Ru$_2$PtNiAl$_4$(110) slab (P4mm, no. 99), 10.6 Å film by PBEsol -> D(E) averaged from about 0.2 eV below to about 0.2 eV above E$_F$ 0.542 states/eV per atom
Li$_2$HgInF$_8$ (I$\bar{4}$m2, no. 119) by r2SCAN -> ΔE to next VB (same spin) 0.09 eV
InGaSb$_2$(001) [zincblende (100)] covered by Nb$_4$N$_5$(100) by r2SCAN+rVV10 with HSE06 band edges (remark: this method failed a lab check: a barrier's change between two metals on one substrate) -> n-SBH 0.02 eV, p-SBH 0.09 eV
NbC contact to InAs(110) by r2SCAN -> interface energy E$_{int}$ 1.01 J/m2
Sr$_3$Rh$_3$Sn (Cmcm, no. 63) by r2SCAN -> electric field gradient (EFG) V$_{zz}$ at tin nuclei 17.8 ×10²¹ V/m², η of the EFG at Sn 0.41
antiperovskite Mg$_3$BiN, C$_{N}$ center by r2SCAN with HSE06 band edges -> number of unpaired electrons in the 0 charge state 1, number of unpaired electrons in the -1 charge state 0.00
CaSe(100) on Ag$_2$SO$_4$(001) by r2SCAN+rVV10 with HSE06 band edges -> valence band offset E$_v$(CaSe) − E$_v$(Ag$_2$SO$_4$) 0.71 eV, conduction band offset E$_c$(CaSe) − E$_c$(Ag$_2$SO$_4$) 0.39 eV
rock-salt manganese(II) sulfide by PBE+U (remark: in its own antiferromagnetic order) -> total magnetic moment per atom 0.0 Bohr magnetons per atom
BaSrCu$_4$V$_4$O$_{16}$ (I$\bar{4}$2d, no. 122) by r2SCAN+U -> maximum sphere-projected spin moment 0.71 μ_B, avg. spin splitting (VBM − 1 eV to VBM) 0.013 eV, mean spin-splitting energy over the first 1 eV of the unoccupied bands 0.015 eV, total energy of the lowest non-AM ordering minus that of the lowest AM ordering 0.0 meV per magnetic atom
V12Al3Ge (Pmmm) by r2SCAN -> unscreened plasma frequency 1.74 eV, Fermi velocity v$_F$ (rms) 1.25 ×10⁵ m/s, figure of merit ρ$_{0λ}$ 22.3 ×10⁻¹⁶ Ω m², minimum plasma frequency 1.68 eV, ω$_p$,max 1.84 eV, ρ × λ (best axis) 20.6 ×10⁻¹⁶ Ω m²
MgInSnBi, (110) surface slab, about 7 Å thick (on the ordered crystal's own axes), with Pb for the outermost In by r2SCAN -> work function 3.9 eV
Ba4O3 (P-43m), electrons by r2SCAN + SOC (remark: The undoped crystal's own electrons and holes change the coefficient by 10 μV/K or more up to 10¹⁸ per cm³ at 300 K, up to 10¹⁹ at 600 K and up to 10²⁰ at 900 K, and the second set's often at heavier doping and lower temperature too. Those values hang on the gap, and on giving electrons and holes the same relaxation time. r2SCAN usually makes a gap too narrow. HSE06 gives these bands a gap of 0.46 eV) -> (PF/τ)_max (300 K) 24 ×10¹⁰ W/(m K² s), (PF/τ)_max (600 K) 45 ×10¹⁰ W/(m K² s), (PF/τ)_max (900 K) 51 ×10¹⁰ W/(m K² s)